Computed values

At the r²SCAN+rVV10 level, GaTlSeTe (space group P-6m2) shows a unit cell volume (Z = 2) of 245.7 Å³.
At the PBE level, BiZrBaNaO₆ (space group P4₂/mmc) shows a unit cell volume of 297.4 Å³ and a number of formula units Z of 2.
According to HSE06, Al₄InN₅ (space group I-4) has a unit cell volume of 224.8 Å³ and a number of formula units Z of 2.
At the r2SCAN level, KNaSiO3 (space group P31m) shows a unit cell volume (18 atoms) of 272.3 Å³.
At the SevenNet-0 (machine-learned potential) level, α-trisilicon tetranitride shows a unit cell volume of 298.8 Å³ and a number of atoms in the cell of 28.
According to PET-OMAD-S (machine-learned potential), Ag₄Br₃Cl (space group Pm-3m) has a unit cell volume of 177.8 Å³ and a number of formula units Z of 1.
At the MACE-MPA-0 (machine-learned potential) level, Zr₃Sn₃N₈ (space group Imm2) shows a unit cell volume (28 atoms) of 385.6 Å³ and a volume per atom of 13.77 Å³.
At the r2SCAN level, In₃Pd₅Ba₂ (space group Ibam) shows a unit cell volume of 944.0 Å³ and a number of formula units Z of 4.
According to PET-OMAD-S (machine-learned potential), CaB₆ (calcium boride) (space group Pm-3m) has a unit cell volume of 70.35 Å³, a number of atoms in the cell of 7 and a volume per atom of 10.05 Å³.
According to PBE, AlScO3 (space group C2/m) has a unit cell volume of 213.4 Å³ and a number of atoms in the cell of 20.
At the PBEsol level, ilmenite magnesium metastannate shows a unit cell volume (hexagonal axes) of 340.5 Å³ and a number of formula units Z of 6.
At the PBEsol level, Ag₄CaP₂ (space group R-3m) shows a unit cell volume (hexagonal axes) of 378.8 Å³, a number of formula units Z of 3 and a volume per atom of 18.04 Å³.
At the PBE level, In₂PN (space group P3m1) shows a unit cell volume (Z = 1) of 83.61 Å³ and a volume per atom of 20.90 Å³.
At the TM level, ordered PdAl₁.₇₅In₀.₂₅ (space group P-43m) shows a unit cell volume (12 atoms) of 210.4 Å³.
According to optPBE-vdW, AgAlO₂ (silver aluminum oxide) (space group Pna2₁) has a unit cell volume of 211.5 Å³ and a number of atoms in the cell of 16.
At the r2SCAN level, PtLa₂Si₂Ge (space group Pmm2) shows a unit cell volume (6 atoms) of 134.7 Å³ and a volume per atom of 22.46 Å³.
According to PBE, L12 Pb₃Na has a unit cell volume (Z = 1) of 121.4 Å³.
At the rigid-ion Morse (force field) level, Al₃ScZn₂O₈ (space group R-3m) shows a unit cell volume (hexagonal axes) of 420.0 Å³, a number of atoms in the cell of 42 and a volume per atom of 9.999 Å³.
At the PBE+D3(BJ) level, Sn₃Se₄S₂ (space group P-1) shows a unit cell volume of 221.4 Å³ and a number of atoms in the cell of 9.
According to r²SCAN+rVV10, SnRh₄Sc₂Ge (space group P4/nmm) has a unit cell volume of 247.3 Å³, a number of formula units Z of 2 and a volume per atom of 15.45 Å³.
At the PBEsol level, ZnCdN12 (space group P1) shows a unit cell volume of 211.7 Å³ and a number of atoms in the cell of 14.
According to r2SCAN, Al₃Mo₄ (space group I4/mmm) has a unit cell volume of 214.1 Å³ and a number of formula units Z of 2.
According to r2SCAN, BiPtHo (space group F-43m) has a unit cell volume (12 atoms) of 296.5 Å³.
According to r²SCAN+rVV10, VRaTlS₄ (space group P2₁/m) has a unit cell volume of 395.6 Å³ and a number of formula units Z of 2.